DFT results

[DFT-r2SCAN] Hf₆OsGa₂ (space group P6̄2m): volume of the conventional unit cell = 177.5 Å³, number of formula units Z = 1, volume per atom = 19.72 Å³
[r2SCAN+D4] GST (Ge₂Sb₂Te₅) (space group P3m1): volume of the conventional unit cell (Z = 1) = 275.4 Å³
[DFT-r2SCAN] LaBiSb2O8 (space group C2): volume of the conventional unit cell = 329.8 Å³, number of atoms in the cell = 24
[DFT-HSE06] Y6TeO12 (space group R-3): volume of the conventional unit cell (hexagonal axes) = 769.2 Å³, number of atoms in the cell = 57
[DFT-r2SCAN] CaMg₁₁Ag (space group C2/m): volume of the conventional unit cell (26 atoms) = 606.6 Å³, volume per atom = 23.33 Å³
[DFT-PBE] RuCoNiAl (space group F4̄3m): volume of the conventional unit cell (16 atoms) = 197.0 Å³
[DFT-PBEsol] ZnCd₅Se₂Te₄ (space group P3m1): volume of the conventional unit cell = 373.5 Å³, number of atoms in the cell = 12, volume per atom = 31.12 Å³
[MACE-MPA-0 (machine-learned potential)] KMoTl₂F₆ (space group Fm3̄m): volume of the conventional unit cell (Z = 4) = 799.7 Å³
[PET-OMat-S (machine-learned potential)] Ca2Co2BSi (space group C2/m): volume of the conventional unit cell = 216.1 Å³, number of atoms in the cell = 12, volume per atom = 18.01 Å³
[MACE-MPA-0+D3(BJ) (machine-learned potential)] AuCuIn2O4 (space group C2/m): volume of the conventional unit cell (Z = 2) = 233.5 Å³
[r2SCAN+rVV10] GdZnPO (space group R3̄m): volume of the conventional unit cell (hexagonal axes, Z = 6) = 399.6 Å³
[DFT-PBEsol] BaRh₂GeAs (space group I4mm): volume of the conventional unit cell = 208.2 Å³, number of atoms in the cell = 10
[WC] L12 Ni3Pd (space group Pm-3m): volume of the conventional unit cell (Z = 1) = 46.27 Å³
[DFT-r2SCAN] CdGa₃SiP₅ (space group C222₁): volume of the conventional unit cell = 825.6 Å³, number of atoms in the cell = 40
[DFT-r2SCAN] Ti₅Mo (space group P1̄): volume of the conventional unit cell (Z = 1) = 100.9 Å³
[MACE-MPA-0 (machine-learned potential)] Ba3CaAu (space group Pm-3m): volume of the conventional unit cell = 272.3 Å³, number of atoms in the cell = 5, volume per atom = 54.46 Å³
[MACE-MPA-0 (machine-learned potential)] Ga2AlN3 (space group Imm2): volume of the conventional unit cell = 135.9 Å³, number of formula units Z = 2
[r2SCAN+rVV10] Sr₄SiP₄ (space group P4̄3n): volume of the conventional unit cell = 1910 Å³, number of formula units Z = 8
[DFT-r2SCAN] Ta₂Au₂Ge (space group P4/mbm): volume of the conventional unit cell (Z = 2) = 180.4 Å³
[AM05] nickel disilicide (NiSi₂) (space group Fm3̄m): volume of the conventional unit cell (12 atoms) = 155.7 Å³
[DFT-PBEsol] LuZnAl (space group Imma): volume of the conventional unit cell (Z = 4) = 216.8 Å³, volume per atom = 18.07 Å³
[DFT-PBEsol] PdTeS (space group Pca21): volume of the conventional unit cell = 257.1 Å³, number of atoms in the cell = 12
[DFT-r2SCAN] ZrTi₂Pd₃Zn₆ (space group Imm2): volume of the conventional unit cell = 360.5 Å³, number of formula units Z = 2
[Stillinger-Weber (force field)] ordered Hg₀.₅Cd₀.₅Se₀.₅Te₀.₃₇₅S₀.₁₂₅ (space group Imm2): volume of the conventional unit cell = 948.1 Å³, number of atoms in the cell = 32
[DFT-r2SCAN] sodium hexafluoroplumbate (Na₂PbF₆) (space group P3̄1m): volume of the conventional unit cell = 127.9 Å³, number of atoms in the cell = 9
[r2SCAN+rVV10] CdPbF₆ (space group R3̄): volume of the conventional unit cell (hexagonal axes, Z = 3) = 355.6 Å³
[DFT-r2SCAN] Ba12FeRu3O28 (space group P1): volume of the conventional unit cell = 690.8 Å³, number of formula units Z = 1
[DFT-PBEsol] Mo₄Cu₃Ni₃ (space group P3m1): volume of the conventional unit cell = 129.9 Å³, number of atoms in the cell = 10
[DFT-r2SCAN] cubic rhenium trioxide: volume of the conventional unit cell = 53.40 Å³, number of formula units Z = 1
[DFT-PBEsol] Na₃TaSe₃S (space group Cm): volume of the conventional unit cell = 491.9 Å³, number of atoms in the cell = 16
[optPBE-vdW] Ta₃Ru (space group P4/mmm): volume of the conventional unit cell = 68.63 Å³, number of formula units Z = 1
[DFT-PBE] Ba₃Y₂S₆ (space group I4/mmm): volume of the conventional unit cell (22 atoms) = 685.1 Å³, volume per atom = 31.14 Å³